crystal  symmetry  method  stiffness matrix element C11 [GPa]  stiffness matrix element C12 [GPa]  stiffness matrix element C13 [GPa]  stiffness matrix element C22 [GPa]  stiffness matrix element C23 [GPa]  stiffness matrix element C33 [GPa]
ZrPdGe  Pnma  r2SCAN meta-GGA  243  120  96.6  243  122  290